DFT results

- Sc6GeSe3S2 (C2/m): DFT-r2SCAN average interband dielectric loss factor ε″ over the 800–2500 nm band 9.2
- V3SnN (Cmcm, #63): DFT-r2SCAN enthalpy of formation -0.60 eV/atom
- ZnPt(CN)6 (Fm-3m, #225): DFT-r2SCAN stiffness coefficient c11 103 GPa, stiffness coefficient c12 35.8 GPa, stiffness coefficient c44 5.8 GPa
- PtZr2S3Se3 (R3, #146), lattice parameters set to HfZr2S3Se3 values: r2SCAN+D3(BJ) average nearest-neighbour interatomic distance 2.506 Å, mean distance between the platinum site and the 6 closest atoms 2.498 Å